{"formula": "half-Heusler DyPtSb", "case": "interstitial H (H_i), optimal growth conditions for forming the defect", "xc": "r²SCAN with HSE06 band edges", "formation energy with Fermi level at valence band top (charge +1) [eV]": 1.58, "formation energy with Fermi level at valence band top (charge -1) [eV]": 2.03}
{"formula": "Cs3InI4", "sg": "Cmmm, #65", "xc": "r²SCAN+rVV10", "energy above hull [meV/atom]": 66, "cohesive energy [eV/atom]": 2.77, "density [g/cm³]": 4.04, "formation energy with spin-orbit coupling [eV/atom]": -1.403}
{"formula": "Gd2PoS2", "sg": "P-3m1", "xc": "r²SCAN+rVV10", "energy above hull [meV/atom]": 0.0, "cohesive energy [eV/atom]": 5.47, "density [g/cm³]": 7.05, "formation energy with spin-orbit coupling [eV/atom]": -1.993}
{"formula": "Sr3P2F", "sg": "C2/c, #15", "case": "P 2p, reference: CoP, in space group 62", "xc": "r2SCAN", "binding energy from the valence band top [eV]": 126.91, "binding energy shift [eV]": -2.59, "initial state part of the shift [eV]": -3.24, "screening part of the shift [eV]": 0.65}
{"formula": "Ra2OIF", "sg": "C2/m, #12", "xc": "r²SCAN+rVV10", "energy above hull [meV/atom]": 0.0, "cohesive energy [eV/atom]": 4.66, "density [g/cm³]": 6.63, "formation energy with spin-orbit coupling [eV/atom]": -2.953}
{"formula": "InSiTe3", "sg": "P-31m", "case": "-1.6% uniaxial strain along [1-100]", "xc": "HSE06+D3", "lowest optical phonon at the zone centre (negative if imaginary) [cm⁻¹]": 34.28}
{"formula": "Li10N3I", "sg": "P-6m2, #187", "xc": "r2SCAN", "field gradient Vzz (N) [×10²¹ V/m²]": 0.64, "field gradient's asymmetry (N)": 0.78, "quadrupole coupling size (N) [MHz]": 0.317, "highest NQR line (N) [MHz]": 0.300, "field gradient Vzz (I) [×10²¹ V/m²]": -1.75, "field gradient's asymmetry (I)": 0.00}
{"formula": "KBaPb4", "sg": "F-43m, #216", "xc": "r2SCAN", "field gradient Vzz (K) [×10²¹ V/m²]": 0.00, "field gradient Vzz (Ba) [×10²¹ V/m²]": 0.00, "field gradient Vzz (Pb) [×10²¹ V/m²]": 27.1, "field gradient's asymmetry (Pb)": 0.00}
{"formula": "NiPdPt2O6", "sg": "Cmmm, #65", "xc": "r²SCAN+U", "elastic constant (C44) [GPa]": 24.9, "elastic constant (C55) [GPa]": 66.3, "elastic constant (C66) [GPa]": 78.0}
{"formula": "delafossite AgCoO2", "sg": "R-3m, #166", "xc": "r²SCAN+U shifted to the HSE06 gap", "refractive index at 589 nm (across c)": 2.91, "refractive index at 589 nm (along c)": 2.76}
{"formula": "BaPdO3", "sg": "P6_3mc, #186", "xc": "r²SCAN + spin-orbit coupling", "undoped conductivity over relaxation time (a, 900 K) [×10¹⁸ per Ω m s]": 5.8e-05, "undoped conductivity over relaxation time (c, 900 K) [×10¹⁸ per Ω m s]": 0.00027}
{"formula": "Ba2Bi2O2Se3", "sg": "C2/m, #12", "case": "600 K", "xc": "r²SCAN+rVV10", "cubic forces at classical thermal displacements percent of harmonic": 28, "four phonon percent of heat carrying phonons scattering": 20, "tunnelling percent of conductivity": 24}